First-principles data

Crystal & Space group & Theory & Remark & Result \\
\hline
AgScP$_2$Se$_6$ & P-31c & r2SCAN + spin-orbit coupling & - & a-axis Seebeck coefficient α$_a$ (undoped, T = 900 K) -208 μV K⁻¹; Seebeck coefficient S$_c$ of the undoped material at 900 K 778 μV K⁻¹ \\
Zr2Ni2GaSb & I-42d & r2SCAN + spin-orbit coupling & The undoped crystal's own electrons and holes change the coefficient by 10 μV/K or more up to 10¹⁸ per cm³ at 600 K and up to 10²⁰ at 900 K, and the second set's often at heavier doping and lower temperature too. Those values, of which some even have their sign reversed, hang on the gap, and on giving electrons and holes the same relaxation time. HSE06 gives these bands a gap of 0.71 eV & a-axis Seebeck coefficient α$_a$ (undoped, T = 600 K) -253 μV K⁻¹; a-axis Seebeck coefficient α$_a$ (undoped, T = 900 K) -232 μV K⁻¹; Seebeck coefficient S$_c$ of the undoped material at 600 K -422 μV K⁻¹; Seebeck coefficient S$_c$ of the undoped material at 900 K -343 μV K⁻¹ \\
Bi$_3$InS$_6$ & R3m & HSE06 + spin-orbit coupling & - & intrinsic thermopower at 600 K -364 μV K⁻¹; intrinsic thermopower at 900 K -293 μV K⁻¹ \\
HfTi$_2$Pd$_4$As$_4$ & Pm & r2SCAN + spin-orbit coupling & The undoped crystal's own electrons and holes change the coefficient by 10 μV/K or more up to 10²⁰ per cm³ at 300 K, up to 10²¹ at 600 K and up to 10²¹ at 900 K, and the second set's often at heavier doping and lower temperature too. Those values, of which some even have their sign reversed, hang on the overlap, and on giving electrons and holes the same relaxation time. r2SCAN can close a real gap. HSE06 gives these bands no gap & intrinsic thermopower at 300 K -4 μV K⁻¹; intrinsic thermopower at 600 K 12 μV K⁻¹; intrinsic thermopower at 900 K 27 μV K⁻¹ \\
Sc$_2$Rh$_5$GaB$_2$ & P4/mbm & r2SCAN + spin-orbit coupling & The undoped crystal's own electrons and holes change the coefficient by 10 μV/K or more up to 10²¹ per cm³ at 300 K, up to 10²¹ at 600 K and up to 10²¹ at 900 K, and the second set's often at heavier doping and lower temperature too. Those values hang on the overlap, and on giving electrons and holes the same relaxation time. r2SCAN can close a real gap. HSE06 gives these bands no gap & a-axis Seebeck coefficient α$_a$ (undoped, T = 300 K) 34 μV K⁻¹; a-axis Seebeck coefficient α$_a$ (undoped, T = 600 K) 60 μV K⁻¹; a-axis Seebeck coefficient α$_a$ (undoped, T = 900 K) 74 μV K⁻¹; Seebeck coefficient S$_c$ of the undoped material at 300 K 15 μV K⁻¹; Seebeck coefficient S$_c$ of the undoped material at 600 K 19 μV K⁻¹; Seebeck coefficient S$_c$ of the undoped material at 900 K 13 μV K⁻¹ \\
AgCd$_2$AlTe$_4$ & I-42m & HSE06 + spin-orbit coupling & - & a-axis Seebeck coefficient α$_a$ (undoped, T = 900 K) -595 μV K⁻¹; Seebeck coefficient S$_c$ of the undoped material at 900 K -565 μV K⁻¹ \\
BaSrAuN & Cmcm & r2SCAN + spin-orbit coupling & The undoped crystal's own electrons and holes change the coefficient by 10 μV/K or more up to 10¹⁹ per cm³ at 300 K, up to 10²⁰ at 600 K and up to 10²¹ at 900 K, and the second set's often at heavier doping and lower temperature too. Those values, of which some even have their sign reversed, hang on the gap, and on giving electrons and holes the same relaxation time. r2SCAN usually makes a gap too narrow & a-axis Seebeck coefficient α$_a$ (undoped, T = 300 K) -47 μV K⁻¹; a-axis Seebeck coefficient α$_a$ (undoped, T = 600 K) -125 μV K⁻¹; a-axis Seebeck coefficient α$_a$ (undoped, T = 900 K) -156 μV K⁻¹; undoped b-axis Seebeck coefficient at 300 K -203 μV K⁻¹; undoped b-axis Seebeck coefficient at 600 K -75 μV K⁻¹; undoped b-axis Seebeck coefficient at 900 K -39 μV K⁻¹ \\
Cu$_2$HgSiTeS$_3$ & Cm & r2SCAN + spin-orbit coupling & The undoped crystal's own electrons and holes change the coefficient by 10 μV/K or more up to 10¹⁸ per cm³ at 600 K and up to 10¹⁹ at 900 K, and the second set's often at heavier doping and lower temperature too. Those values, of which some even have their sign reversed, hang on the gap, and on giving electrons and holes the same relaxation time. r2SCAN usually makes a gap too narrow. HSE06 gives these bands a gap of 1.21 eV & Seebeck coefficient α without doping (third most conductive axis, T = 300 K) -687 μV K⁻¹; Seebeck coefficient α without doping (third most conductive axis, T = 600 K) -278 μV K⁻¹; Seebeck coefficient α without doping (third most conductive axis, T = 900 K) -159 μV K⁻¹ \\
Te$_2$Se & R3m & r2SCAN + spin-orbit coupling & The undoped crystal's own electrons and holes change the coefficient by 10 μV/K or more up to 10¹⁹ per cm³ at 600 K and up to 10²⁰ at 900 K, and the second set's often at heavier doping and lower temperature too. Those values, of which some even have their sign reversed, hang on the gap, and on giving electrons and holes the same relaxation time. r2SCAN usually makes a gap too narrow. HSE06 gives these bands a gap of 0.41 eV & a-axis Seebeck coefficient α$_a$ (undoped, T = 300 K) -105 μV K⁻¹; a-axis Seebeck coefficient α$_a$ (undoped, T = 600 K) -66 μV K⁻¹; a-axis Seebeck coefficient α$_a$ (undoped, T = 900 K) -56 μV K⁻¹; Seebeck coefficient S$_c$ of the undoped material at 300 K 122 μV K⁻¹; Seebeck coefficient S$_c$ of the undoped material at 600 K 132 μV K⁻¹; Seebeck coefficient S$_c$ of the undoped material at 900 K 110 μV K⁻¹ \\
CdIn$_2$SiAs$_4$ & I-42m & HSE06 + spin-orbit coupling & - & intrinsic thermopower at 600 K -592 μV K⁻¹; intrinsic thermopower at 900 K -386 μV K⁻¹ \\
In$_2$S & P31m & HSE06 + spin-orbit coupling & - & a-axis Seebeck coefficient α$_a$ (undoped, T = 300 K) 72 μV K⁻¹; a-axis Seebeck coefficient α$_a$ (undoped, T = 600 K) 85 μV K⁻¹; a-axis Seebeck coefficient α$_a$ (undoped, T = 900 K) 77 μV K⁻¹; Seebeck coefficient S$_c$ of the undoped material at 300 K 26 μV K⁻¹; Seebeck coefficient S$_c$ of the undoped material at 600 K 13 μV K⁻¹; Seebeck coefficient S$_c$ of the undoped material at 900 K -3 μV K⁻¹ \\
Sn$_2$TeS$_6$ & P-31m & HSE06 + spin-orbit coupling & - & intrinsic thermopower at 900 K -227 μV K⁻¹ \\
MgB$_2$C$_2$ & Cmce & r2SCAN + spin-orbit coupling & The undoped crystal's own electrons and holes change the coefficient by 10 μV/K or more up to 10¹⁸ per cm³ at 900 K, and the second set's often at heavier doping and lower temperature too. Those values hang on the gap, and on giving electrons and holes the same relaxation time. r2SCAN usually makes a gap too narrow. HSE06 gives these bands a gap of 1.85 eV & a-axis Seebeck coefficient α$_a$ (undoped, T = 600 K) -121 μV K⁻¹; a-axis Seebeck coefficient α$_a$ (undoped, T = 900 K) -59 μV K⁻¹; undoped b-axis Seebeck coefficient at 600 K 350 μV K⁻¹; undoped b-axis Seebeck coefficient at 900 K 252 μV K⁻¹; Seebeck coefficient S$_c$ of the undoped material at 600 K -1093 μV K⁻¹; Seebeck coefficient S$_c$ of the undoped material at 900 K -699 μV K⁻¹ \\
CaBi2O5 & Cmcm & r2SCAN + spin-orbit coupling & The undoped crystal's own electrons and holes change the coefficient by 10 μV/K or more up to 10²¹ per cm³ at 300 K, up to 10²¹ at 600 K and up to 10²¹ at 900 K, and the second set's often at heavier doping and lower temperature too. Those values, of which some even have their sign reversed, hang on the overlap, and on giving electrons and holes the same relaxation time. r2SCAN can close a real gap. HSE06 gives these bands no gap & Seebeck coefficient S$_c$ of the undoped material at 600 K -8 μV K⁻¹; Seebeck coefficient S$_c$ of the undoped material at 900 K -12 μV K⁻¹ \\
LaCoC2 & Cc & HSE06 + spin-orbit coupling & - & intrinsic thermopower at 300 K -103 μV K⁻¹; intrinsic thermopower at 600 K -56 μV K⁻¹; intrinsic thermopower at 900 K -43 μV K⁻¹ \\
PbSnS3 & Pnma & r2SCAN + spin-orbit coupling & The undoped crystal's own electrons and holes change the coefficient by 10 μV/K or more up to 10¹⁸ per cm³ at 900 K, and the second set's often at heavier doping and lower temperature too. Those values hang on the gap, and on giving electrons and holes the same relaxation time. r2SCAN usually makes a gap too narrow. HSE06 gives these bands a gap of 1.56 eV & a-axis Seebeck coefficient α$_a$ (undoped, T = 600 K) 781 μV K⁻¹; a-axis Seebeck coefficient α$_a$ (undoped, T = 900 K) 442 μV K⁻¹; undoped b-axis Seebeck coefficient at 600 K -268 μV K⁻¹; undoped b-axis Seebeck coefficient at 900 K -170 μV K⁻¹; Seebeck coefficient S$_c$ of the undoped material at 600 K -798 μV K⁻¹; Seebeck coefficient S$_c$ of the undoped material at 900 K -568 μV K⁻¹ \\
BaP$_{10}$ & Cmc2$_1$ & HSE06 + spin-orbit coupling & - & undoped b-axis Seebeck coefficient at 900 K -313 μV K⁻¹ \\
LiMoS$_2$ & P-1 & r2SCAN + spin-orbit coupling & The undoped crystal's own electrons and holes change the coefficient by 10 μV/K or more up to 10¹⁹ per cm³ at 900 K, and the second set's often at heavier doping and lower temperature too. Those values hang on the gap, and on giving electrons and holes the same relaxation time. r2SCAN usually makes a gap too narrow. HSE06 gives these bands a gap of 1.59 eV & intrinsic thermopower along the most conductive direction at 600 K -549 μV K⁻¹; intrinsic thermopower along the most conductive direction at 900 K -260 μV K⁻¹; intrinsic Seebeck coefficient along the second most conductive axis at 600 K -601 μV K⁻¹; intrinsic Seebeck coefficient along the second most conductive axis at 900 K -398 μV K⁻¹; Seebeck coefficient α without doping (third most conductive axis, T = 600 K) -445 μV K⁻¹; Seebeck coefficient α without doping (third most conductive axis, T = 900 K) -298 μV K⁻¹ \\
Li$_2$NbO$_3$ & C2/m & HSE06 + spin-orbit coupling & - & intrinsic thermopower at 900 K -57 μV K⁻¹ \\
BaAg$_2$SnSeS$_3$ & P1 & HSE06 + spin-orbit coupling & - & intrinsic thermopower along the most conductive direction at 600 K -289 μV K⁻¹; intrinsic thermopower along the most conductive direction at 900 K -184 μV K⁻¹; intrinsic Seebeck coefficient along the second most conductive axis at 600 K 10 μV K⁻¹; intrinsic Seebeck coefficient along the second most conductive axis at 900 K 56 μV K⁻¹; Seebeck coefficient α without doping (third most conductive axis, T = 600 K) -287 μV K⁻¹; Seebeck coefficient α without doping (third most conductive axis, T = 900 K) -187 μV K⁻¹ \\
Ba$_3$SrN$_2$F$_2$ & Cm & r2SCAN + spin-orbit coupling & The undoped crystal's own electrons and holes change the coefficient by 10 μV/K or more up to 10¹⁸ per cm³ at 900 K, and the second set's often at heavier doping and lower temperature too. Those values hang on the gap, and on giving electrons and holes the same relaxation time. r2SCAN usually makes a gap too narrow. HSE06 gives these bands a gap of 2.14 eV; The holes are so heavy that they may hop rather than move in bands, which the calculation assumes & intrinsic thermopower along the most conductive direction at 900 K -780 μV K⁻¹; intrinsic Seebeck coefficient along the second most conductive axis at 900 K -802 μV K⁻¹; Seebeck coefficient α without doping (third most conductive axis, T = 900 K) -823 μV K⁻¹ \\
Sr$_2$Sn(Se$_4$)(OH)$_6$·6H$_2$O & P-1 & HSE06 + spin-orbit coupling & - & intrinsic thermopower along the most conductive direction at 900 K -825 μV K⁻¹; intrinsic Seebeck coefficient along the second most conductive axis at 900 K 60 μV K⁻¹; Seebeck coefficient α without doping (third most conductive axis, T = 900 K) 939 μV K⁻¹ \\
Bi3SbTe6 & R-3m & HSE06 + spin-orbit coupling & - & a-axis Seebeck coefficient α$_a$ (undoped, T = 300 K) 35 μV K⁻¹; a-axis Seebeck coefficient α$_a$ (undoped, T = 600 K) 0 μV K⁻¹; a-axis Seebeck coefficient α$_a$ (undoped, T = 900 K) -14 μV K⁻¹; Seebeck coefficient S$_c$ of the undoped material at 300 K 296 μV K⁻¹; Seebeck coefficient S$_c$ of the undoped material at 600 K 243 μV K⁻¹; Seebeck coefficient S$_c$ of the undoped material at 900 K 194 μV K⁻¹ \\
Sn$_3$GeTe$_4$ & R3m & HSE06 + spin-orbit coupling & - & a-axis Seebeck coefficient α$_a$ (undoped, T = 300 K) 28 μV K⁻¹; a-axis Seebeck coefficient α$_a$ (undoped, T = 600 K) 72 μV K⁻¹; a-axis Seebeck coefficient α$_a$ (undoped, T = 900 K) 115 μV K⁻¹; Seebeck coefficient S$_c$ of the undoped material at 300 K 107 μV K⁻¹; Seebeck coefficient S$_c$ of the undoped material at 600 K 109 μV K⁻¹; Seebeck coefficient S$_c$ of the undoped material at 900 K 81 μV K⁻¹ \\
LaPdP & P63/mmc & HSE06 + spin-orbit coupling & - & a-axis Seebeck coefficient α$_a$ (undoped, T = 300 K) -7 μV K⁻¹; a-axis Seebeck coefficient α$_a$ (undoped, T = 900 K) -1 μV K⁻¹; Seebeck coefficient S$_c$ of the undoped material at 300 K -4 μV K⁻¹; Seebeck coefficient S$_c$ of the undoped material at 600 K -19 μV K⁻¹; Seebeck coefficient S$_c$ of the undoped material at 900 K -48 μV K⁻¹ \\
ZnIn2Te2S2 & P1 & HSE06 + spin-orbit coupling & - & intrinsic thermopower along the most conductive direction at 900 K -224 μV K⁻¹; intrinsic Seebeck coefficient along the second most conductive axis at 900 K -746 μV K⁻¹; Seebeck coefficient α without doping (third most conductive axis, T = 900 K) -846 μV K⁻¹ \\
Ir$_2$S$_3$ & Pbcn & r2SCAN + spin-orbit coupling & The undoped crystal's own electrons and holes change the coefficient by 10 μV/K or more up to 10¹⁸ per cm³ at 900 K, and the second set's often at heavier doping and lower temperature too. Those values hang on the gap, and on giving electrons and holes the same relaxation time. r2SCAN usually makes a gap too narrow & a-axis Seebeck coefficient α$_a$ (undoped, T = 600 K) 87 μV K⁻¹; a-axis Seebeck coefficient α$_a$ (undoped, T = 900 K) 95 μV K⁻¹; Seebeck coefficient S$_c$ of the undoped material at 600 K 199 μV K⁻¹; Seebeck coefficient S$_c$ of the undoped material at 900 K 162 μV K⁻¹ \\
PdGeSeS$_2$ & C2/m & r2SCAN + spin-orbit coupling & The undoped crystal's own electrons and holes change the coefficient by 10 μV/K or more up to 10¹⁸ per cm³ at 900 K, and the second set's often at heavier doping and lower temperature too. Those values hang on the gap, and on giving electrons and holes the same relaxation time. r2SCAN usually makes a gap too narrow & intrinsic thermopower at 600 K -478 μV K⁻¹; intrinsic thermopower at 900 K -394 μV K⁻¹ \\
AgPtAsS$_2$ & Cmc2$_1$ & r2SCAN + spin-orbit coupling & The undoped crystal's own electrons and holes change the coefficient by 10 μV/K or more up to 10¹⁸ per cm³ at 300 K, up to 10¹⁹ at 600 K and up to 10²⁰ at 900 K, and the second set's often at heavier doping and lower temperature too. Those values, of which some even have their sign reversed, hang on the gap, and on giving electrons and holes the same relaxation time. r2SCAN usually makes a gap too narrow. HSE06 gives these bands a gap of 0.69 eV & Seebeck coefficient S$_c$ of the undoped material at 300 K -339 μV K⁻¹; Seebeck coefficient S$_c$ of the undoped material at 600 K -236 μV K⁻¹; Seebeck coefficient S$_c$ of the undoped material at 900 K -175 μV K⁻¹ \\
InN & - & HSE06 + spin-orbit coupling & - & intrinsic thermopower at 600 K -468 μV K⁻¹; intrinsic thermopower at 900 K -299 μV K⁻¹ \\
InSeS & P2$_1$/c & r2SCAN + spin-orbit coupling & - & intrinsic thermopower at 900 K -376 μV K⁻¹ \\
Sb$_2$Te$_2$S & R-3m & HSE06 + spin-orbit coupling & - & intrinsic thermopower at 300 K -64 μV K⁻¹; intrinsic thermopower at 600 K -45 μV K⁻¹; intrinsic thermopower at 900 K -23 μV K⁻¹ \\